Calculated properties

* wurtzite beryllium telluride, hole-type charge carriers: HSE06 with spin–orbit coupling highest power factor over relaxation time (with a coefficient of at least 100 microvolt per K, 300 K) 2.9 ×10¹⁰ W/(m K² s)
* rhombohedral AsCdISr [R-3m]: r²SCAN+rVV10 mean Bader charge (Sr) 1.48 e, mean Bader charge (Cd) 0.49 e, mean Bader charge (As) -1.22 e, mean Bader charge (I) -0.76 e
* tetragonal Ag2SSeSr [I4cm]: r²SCAN+rVV10 energy above hull 126 meV/atom, cohesive energy 3.76 eV/atom, density 5.47 g/cm³
* orthorhombic Cu2O3Pb [Cmmm]: MACE-MPA-0 (machine-learned potential) volume 14.3 Å³/atom
* rhombohedral Cu4Mo [R-3m]: WC (remark: doubtful: it includes the strain energy of another functional's geometry) formation energy 0.18 eV/atom
* orthorhombic Nb5Rh [Cmmm]: DFT (r2SCAN) states at the Fermi level 0.78 per eV per atom
* orthorhombic barium vanadium sulfide (110) surface [C2221], d_slab = 5.7 Å: PBEsol+DMFT calculated band gap 0.00 eV
* Ni2Ir [Immm]: DFT (r2SCAN) largest atomic moment 0.86 μB, magnetisation 0.79 T, size of the spin polarisation at Fermi level 24 %, lead of parallel spins over the best other order 55 meV per magnetic atom
* Eu3WO6Cl3 [P63/m]: DFT (r2SCAN) energy above hull 0.0 meV/atom, cohesive energy 5.50 eV/atom, density 7.21 g/cm³, formation energy with spin-orbit coupling -2.783 eV/atom
* cubic H6IrRbSr [F-43m]: r²SCAN shifted to the HSE06 gap onset of direct absorption at 10 per μm 5.37 eV, direct absorption at 589 nm 0.00 per μm, efficiency of an ideal solar cell 0.5 μm thick by direct absorption 0.0 %
* trigonal Al2Si2Sr [P-3m1], electrons as charge carriers: HSE06 with spin–orbit coupling Seebeck coefficient at 300 K (doping 1e+18 per cm³) -49 μV/K, Seebeck coefficient at 300 K (doping 1e+19 per cm³) -56 μV/K, Seebeck coefficient at 300 K (doping 1e+20 per cm³) -82 μV/K, Seebeck coefficient at 300 K (doping 1e+21 per cm³) -27 μV/K
* monoclinic niobium dioxide [P21/c], N(O) defect, crystallographic site 4e, x/a = 0.12, y/b = 0.73, z/c = 0.4: r²SCAN with HSE06 band edges (remark: further charges may be stable) transition level above valence band (+1/-1) 0.69 eV, transition level below conduction band (+1/-1) 0.49 eV
* monoclinic Cu3O16P4V [Pm]: DFT (r2SCAN) states at the Fermi level 0.069 per eV per atom
* orthorhombic C4GaTi6 [Cmcm]: DFT (r2SCAN) net magnetic moment 0.00 μB/atom
* rhombohedral Al2AsIn3N4 [R3m], ε_biax = -2% in the (10-10) plane: MS-B86bl density of states within about 0.2 eV of the Fermi level 0.050 states/eV per atom
* Co2SbTe3 [Pm]: DFT (r2SCAN) volume 21.6 Å³/atom